Ag1 Au3 Ca2 Zn4 in P$\bar{4}$m2; DFT (r2SCAN); plasma frequency: 5.26 eV; rms Fermi velocity: 7.27 ×10⁵ m/s; resistivity times mean free path: 14.0 ×10⁻¹⁶ Ω m²; lowest plasma frequency: 4.20 eV; highest plasma frequency: 5.72 eV; resistivity times mean free path along best axis: 11.7 ×10⁻¹⁶ Ω m²
Ni3 Zn4 in R$\bar{3}$m; DFT (r2SCAN); plasma frequency: 5.82 eV; rms Fermi velocity: 5.50 ×10⁵ m/s; resistivity times mean free path: 8.58 ×10⁻¹⁶ Ω m²; lowest plasma frequency: 5.49 eV; highest plasma frequency: 5.98 eV; resistivity times mean free path along best axis: 8.04 ×10⁻¹⁶ Ω m²